Calculated properties

formula & space group & system & functional & remark & result \\
\hline
ordered In₀.₇₅Al₀.₂₅As & P-43m & indium-site tin, defect formation energy minimized over growth conditions & r2SCAN+rVV10 with HSE06 band edges & further charges may be stable & defect formation energy at mid-gap -0.11 eV \\
C₉H₇NOS₂ & P2₁/c & - & r2SCAN+rVV10 & - & per-atom electron population of the occupied N(2p) states 3.3; barycentre of the filled part of the N 2p band referenced to the valence band edge E_v -6.64 eV; per-atom electron population of the occupied S(3p) states 4.0; barycentre of the filled part of the S 3p band referenced to the valence band edge E_v -2.20 eV \\
La(SH)₂Br & P2₁/m & - & DFT-r2SCAN & - & unsigned quadrupole coupling constant (QCC) of Br 48.0 MHz; highest Br NQR frequency 26.6 MHz \\
junction between β-(AlₓGa₁₋ₓ)₂O₃ (x = 0.625) and β-Al₀.₇₅In₀.₅Ga₀.₇₅O₃ on a (010) β-Ga₂O₃ substrate & - & - & a dielectric-dependent hybrid + spin-orbit coupling & this method failed a lab check: barrier for holes & E_v(β-Al₁.₂₅Ga₀.₇₅O₃) - E_v(β-Al₀.₇₅In₀.₅Ga₀.₇₅O₃) -0.104 eV \\
BaCaMg₂Sn₂ & P-3m1 & - & DFT-r2SCAN & - & shear modulus 28.3 GPa; Young's modulus 67.8 GPa; Poisson's ratio 0.20; mass density 4.24 g/cc; bulk modulus 36.1 GPa; universal elastic anisotropy index 0.41 \\
GdSi in contact with SiGe (110) & - & - & r2SCAN with HSE06 band edges & 4f levels left out & n-type Schottky barrier 0.632 eV; p-type Schottky barrier 0.402 eV \\
Lu₂MgHfO₆ & P2₁/c & - & r2SCANh & - & calculated min. direct gap 4.63 eV; calculated band gap in the presence of spin-orbit coupling 4.27 eV; mass density 9.53 g/cc; energy relative to competing phases 82 meV atom⁻¹ \\
Ga8As7N & F-43m & (110) surface & DFT-r2SCAN & - & surface energy per unit area 0.58 J m-2 \\
DyAgSn & P6₃mc & - & DFT-r2SCAN & - & R(450 nm) 47 %; R(550 nm) 55 %; R(633 nm) 58 %; R(650 nm) 57 % \\
I4/mcm Fe2B(001) on I-42m Cu2ZnGeS4(001) & - & - & r2SCAN+rVV10 & this method failed a lab check: work of separation & work of separation (WoS) 1.47 J m-2 \\
monocalcium aluminate (CaAl₂O₄) & P2₁/m & oxygen-site fluorine, Wyckoff position 2e (0.04, 0.25, 0.7), at the chemical potential limit most favorable to the defect & r2SCAN with HSE06 band edges & - & defect formation energy at mid-gap 0.18 eV \\
ordered Ga₀.₅Al₀.₅Sb & P2₁/m & - & DFT-PBEsol & - & lowest zone-center optical phonon frequency (negative if imaginary) 32.67 cm-1; Tr(κ_L)/3 at 300 K 15.74 W/m·K; κ_l,avg (300 K, no isotope scattering) 15.99 W/m·K \\
V₂Fe₃Al & P4/mmm & - & DFT-PBEsol & - & total magnetic moment per atom 0.13 μB/atom \\
zinc monoarsenide (ZnAs) & P-1 & - & DFT-r2SCAN & - & rms displacement u_rms of Zn along [100] at T = 298 K 0.120 Å; rms displacement of Zn along the b axis at 298 K 0.116 Å; 298 K rms displacement ⟨u_c²⟩^(1/2) of zinc atoms 0.158 Å; rms displacement u_rms of As along [100] at T = 298 K 0.112 Å; rms displacement of As along the b axis at 298 K 0.107 Å; 298 K rms displacement ⟨u_c²⟩^(1/2) of arsenic atoms 0.111 Å \\
V₂WS₄Te₂ & P3m1 & lattice parameters set to Ta₂WS₄Te₂ values & rev-vdW-DF2 & - & calculated VBM–CBM gap 0.00 eV \\
HgGa₂Cl₈ & C2/m & - & r2SCAN+rVV10 & - & electric field gradient V_zz at Ga -5.08 ×10²¹ V/m²; (V_xx − V_yy)/V_zz at the Ga site 0.57; unsigned quadrupole coupling constant (QCC) of Ga 21.0 MHz; highest Ga NQR frequency 11.0 MHz \\
AlB2-type zirconium diboride(10-11) surface & - & outermost layer B, subsurface Zr & DFT-r2SCAN & - & surface energy per unit area 2.94 J m-2 \\
MnSn₂O₂Cl₂ & - & sheet & DFT-HSE06 & - & E_vac − E_VBM 6.36 eV \\
CaLa₂Te₂ & P4/mbm & - & r2SCAN+rVV10 & - & calculated band gap in the presence of spin-orbit coupling 0.00 eV \\
ZnNiVO(PO₄)₂ & Pnma & - & r2SCAN+U & - & electron DOS effective mass 10 m_e; effective DOS N_c (T = 300 K) 8.3e+20 cm^-3; separation between the lowest conduction band and the next one of the same spin 0.00 eV; hole eff. mass 10 m_e; valence band DOS mass 10 m_e; effective valence band density of states (300 K) 8.1e+20 cm^-3 \\
RbK2NpS4 & P2/m & - & r2SCAN+rVV10 & - & magnitude of m_s(Np) with SOC 2.20 Bohr magnetons; magnitude of m_s(S) with SOC 0.10 Bohr magnetons \\
NbNiSn(110) surface & F-43m & film thickness 12.6 Å & DFT-HSE06 & - & density of states within about 0.2 eV of the Fermi energy 0.387 states/eV per atom \\
Cu₂BeSiSe₄ & I-42m & copper-site nickel & r2SCAN with HSE06 band edges & further charges may be stable & zero-phonon transition energy for hole capture by the q = -1 defect 1.47 eV; reorganisation energy λ for hole capture by a centre of charge -1 0.16 eV; ⟨ħω⟩ (h⁺ capture, initial q = -1) 30 meV; lower bound on the Huang–Rhys factor S for hole capture in charge state -1 5.3; classical NMP hole-capture barrier (initial charge state -1) 2.71 eV; emission maximum assuming radiative hole capture by a center of charge -1 1.31 eV \\
zinc blende indium nitride & - & electrons & r2SCAN + spin-orbit coupling & The undoped crystal's own electrons and holes change the coefficient by 10 μV/K or more up to 10¹⁸ per cm³ at 300 K, up to 10¹⁹ at 600 K and up to 10¹⁹ at 900 K, and the second set's often at heavier doping and lower temperature too. Those values hang on the gap, and on giving electrons and holes the same relaxation time. r2SCAN can close a real gap. HSE06 gives these bands a gap of 0.48 eV & Seebeck coefficient (1e+18 cm⁻³ doping, 300 K) -64 uV/K; Seebeck coefficient (1e+19 cm⁻³ doping, 300 K) -42 uV/K \\